| Compound | Symmetry | System | Functional | Lattice strain perpendicular to the (0001) planes [%] |
|---|---|---|---|---|
| neodymium aluminum silicide (NdAlSi₂) | No. 164 | (0001)-plane biaxial strain: +0.8% | PBEsol | -0.624 |
| intermetallic Zr₅CdPb₃ | No. 193 | (0001)-plane biaxial strain: +0.5% | r2SCAN | -0.258 |
| GeSb₂S₄ | No. 160 | (0001)-plane biaxial strain: +1.6% | rev-vdW-DF2 | -1.748 |